Simulation summary

With r2SCAN meta-GGA, we obtain for YGa3N4 [Cm] a unit cell volume of 208.5 Å³, a number of atoms in the cell of 16 and a volume per atom of 13.03 Å³. With DFT (PBEsol), we obtain for In2Al4N3As3 [P3m1] a conventional cell volume of 214.4 Å³ and a number of atoms in the cell of 12. With r2SCAN+rVV10, we obtain for AlZnSbSe [#31] a volume of the unit cell of 205.5 Å³, a number of atoms in the cell of 8 and a volume per atom of 25.69 Å³. Calculations on AlCl3 (aluminium trichloride) [#148] with CHGNet 0.3.0+D3(BJ) (machine-learned potential) yield a cell volume V (hexagonal axes, 24 atoms) of 519.5 Å³. With r2SCAN+U, we obtain for NiCdBaF6 [#163] a unit-cell volume of 299.7 Å³, a number of atoms in the cell of 18 and a volume per atom of 16.65 Å³. With PET-OMat-S (machine-learned potential), we obtain for WRhNi2 [P4/mmm] a cell volume V (Z = 1) of 51.42 Å³. With BLYP, we obtain for ZnAu2Al3 [#123] a cell volume V (Z = 1) of 110.1 Å³ and a volume per atom of 18.35 Å³. Calculations on Sn7Pd3 [#229] with TM yield a volume of the conventional unit cell of 877.0 Å³ and a number of atoms in the cell of 40. Calculations on Cs3C8 [#187] with r2SCAN+rVV10 yield a unit cell volume of 329.4 Å³, a number of formula units Z of 1 and a volume per atom of 29.95 Å³. With r2SCAN+rVV10, we obtain for GaYSe2 [#166] a unit cell volume (hexagonal axes) of 312.2 Å³, a number of formula units Z of 3 and a volume per atom of 26.02 Å³. Calculations on AgZr2 [#139] with PET-MAD (a learned potential that was trained on r2SCAN), at its own relaxed structure and not DFT's yield a unit cell volume of 128.4 Å³ and a number of formula units Z of 2. With MACE-MPA-0 (machine-learned potential), we obtain for GaCo3Sc4 [#123] a volume of the unit cell of 129.7 Å³ and a number of formula units Z of 1.